Crystal; Space group; Case; Functional; Remark; Result
C12H18Br4; Cc; V_Br, 4a (0.36, 0.02, 0.31); DD-RSH-CAM; -; "(+/0) level relative to the valence band maximum 1.85 eV; (+/0) level's depth below the conduction band minimum 5.39 eV; (0/-) level relative to the valence band maximum 3.49 eV; (0/-) level's depth below the conduction band minimum 3.74 eV"
glassy ZnGaSiOx (Zn:Ga:Si = 63:22:15); -; -; r2SCAN+rVV10; a learned potential made the glass; "constant-volume specific heat (harmonic approximation, 500 K) 0.615 J/(g K); constant-volume specific heat (harmonic approximation, 600 K) 0.637 J/(g K)"
TaW7; R-3m; -; r2SCAN; -; "ωp 6.27 eV; root-mean-square Fermi velocity 8.54 ×10⁵ m/s; resistivity–mean free path product (ρλ) 12.0 ×10⁻¹⁶ Ω m²; lowest free-carrier plasma energy 6.25 eV; maximum Drude plasma frequency 6.31 eV; ρ × λ (best axis) 11.8 ×10⁻¹⁶ Ω m²"
MnTaO4; C2/m; -; r2SCAN with spin–orbit coupling; -; "magnetic anisotropy constant K 0.62 MJ/m³; magneto-crystalline anisotropy energy E_MCA 0.30 meV per magnetic atom"